DFT-PBEsol gives the (11-20) rhombohedral CdHfO3 surface (space group R3c) (5.5 Å thick) a surface energy of 1.15 J/m².

DFT-PBEsol predicts that TiCuCoAl (space group P4mm) has a density of states within about 0.2 eV of the Fermi level of 0.711 states/eV per atom, a mean Fermi velocity of 2.971 10⁵ m/s, a shear modulus (Hill average) of 71.38 GPa, a Young's modulus (Hill average) of 186.6 GPa, an elastic constant C11 of 227.1 GPa and an elastic constant C12 of 115.6 GPa.

DFT-PBEsol predicts that trigonal CaZn2P2 (space group P-3m1) has a bulk modulus of 75 GPa.

DFT-PBEsol predicts that rhombohedral Y2C (space group R-3m) has a resistivity times mean free path, ρλ (in the basal plane) of 14.60 10⁻¹⁶ Ω m² and a resistivity times mean free path, ρλ (along c) of 35.22 10⁻¹⁶ Ω m².

DFT-r2SCAN predicts that tetragonal LaOs2P2 (space group I4/mmm) has a volume of 18.0 Å³ per atom.

DFT-r2SCAN predicts that monoclinic VO2F (space group Cc) has an energy above competing phases of 52 meV/atom.

DFT-r2SCAN predicts that monoclinic K3NiOTe (space group P21/m) has a net magnetic moment of 0.00 μB per atom.

r²SCAN+rVV10 predicts that C6Cl2F4 (space group C2/m) has a volume of 13.7 Å³ per atom.

RPBE predicts that the (11-20) rhombohedral CuInSSe surface (space group R3m) (8.0 Å thick) has a surface ionization energy of 4.44 eV.

DFT-r2SCAN gives cubic TaH2 (space group Fm-3m) a density of 13.24 g/cm³, a cohesive energy of 4.32 eV/atom and a states at Fermi level of 0.34 per eV per atom.

r²SCAN+rVV10, for the best-conducting or the mean polarisation gives tetragonal KCu2Hg4 (space group P4/mmm) an energy of the lowest plasmon for the best-conducting or the mean polarisation of 6.86 eV.

DFT (LDA) predicts that a two-dimensional structure of WSe2 (bilayer, parallel stacking, Se over Se) has an ionization potential of 5.35 eV.